Calculated properties

We ran r²SCAN on half-Heusler ZrPdSn and found that its band-gap shift per unit pressure is 5.9 meV/GPa, its computed V(dE_g/dV) is -0.76 eV, its computed volume deformation potential of the minimum direct band gap is -0.32 eV and its modulus of hydrostatic compression is 129 GPa.

We ran r²SCAN on Nd2SnS5 (space group Pbam, no. 55) (remark: 4f levels left out) and found that its band-gap shift per unit pressure is -6.6 meV/GPa, its computed V(dE_g/dV) is 0.49 eV, its computed volume deformation potential of the minimum direct band gap is -0.52 eV and its modulus of hydrostatic compression is 73.5 GPa.

When BaBiSe2F (space group P4/nmm, no. 129) is calculated with r2SCAN+rVV10, the band-gap shift per unit pressure is -35.9 meV/GPa, the computed V(dE_g/dV) is 1.75 eV, the computed volume deformation potential of the minimum direct band gap is 1.68 eV and the modulus of hydrostatic compression is 48.8 GPa.

When C6H9BrN2O6P2 (space group P-1, no. 2) is calculated with r2SCAN+rVV10, the band-gap shift per unit pressure is -18.4 meV/GPa, the computed V(dE_g/dV) is 0.33 eV, the computed volume deformation potential of the minimum direct band gap is -0.48 eV and the modulus of hydrostatic compression is 17.8 GPa.

We ran r²SCAN on Ca3SnH2 (space group Cmcm, no. 63) and found that its band-gap shift per unit pressure is -11.6 meV/GPa, its computed V(dE_g/dV) is 0.44 eV, its computed volume deformation potential of the minimum direct band gap is 0.44 eV and its modulus of hydrostatic compression is 37.6 GPa.

When Rb2BeO2 (space group C2/m) is calculated with r²SCAN, the band-gap shift per unit pressure is 148 meV/GPa, the computed V(dE_g/dV) is -3.58 eV, the computed volume deformation potential of the minimum direct band gap is -3.88 eV and the modulus of hydrostatic compression is 24.3 GPa.

We ran r²SCAN on BaGeO3 (space group P-1) and found that its band-gap shift per unit pressure is 32.2 meV/GPa, its computed V(dE_g/dV) is -1.53 eV, its computed volume deformation potential of the minimum direct band gap is -1.06 eV and its modulus of hydrostatic compression is 47.6 GPa.

When TlBr2 (space group Pnna, no. 52) is calculated with r2SCAN+rVV10, the band-gap shift per unit pressure is -259 meV/GPa, the computed V(dE_g/dV) is 4.11 eV, the computed volume deformation potential of the minimum direct band gap is 4.11 eV and the modulus of hydrostatic compression is 15.8 GPa.

When Eu2OsH6 (space group Fm-3m, no. 225) is calculated with r²SCAN, the band-gap shift per unit pressure is -16.0 meV/GPa, the computed V(dE_g/dV) is 0.93 eV, the computed volume deformation potential of the minimum direct band gap is 0.84 eV, the volume dependence of the magnetic moment, ∂ln m/∂ln V is 0.02 and the modulus of hydrostatic compression is 58.2 GPa.

When C6H6AgClO4 (space group Cmcm, no. 63) is calculated with r2SCAN+rVV10, the band-gap shift per unit pressure is -50.1 meV/GPa, the computed V(dE_g/dV) is 1.12 eV, the computed volume deformation potential of the minimum direct band gap is 0.40 eV and the modulus of hydrostatic compression is 22.3 GPa.

We ran r²SCAN on CaYON (space group P4/mmm) and found that its band-gap shift per unit pressure is -13.5 meV/GPa, its computed V(dE_g/dV) is 1.92 eV, its computed volume deformation potential of the minimum direct band gap is 1.92 eV and its modulus of hydrostatic compression is 143 GPa.

When Ba2Ca2BiSbSe (space group I4mm, no. 107) is calculated with r2SCAN+rVV10, the band-gap shift per unit pressure is -49.8 meV/GPa, the computed V(dE_g/dV) is 1.77 eV, the computed volume deformation potential of the minimum direct band gap is 1.71 eV and the modulus of hydrostatic compression is 35.4 GPa.